Calculations on tetragonal Zr3Pt4Sb4 (I-42m, No. 121) with r²SCAN yield a unit cell volume (22 atoms) of 510.4 Å³ and a volume per atom of 23.20 Å³.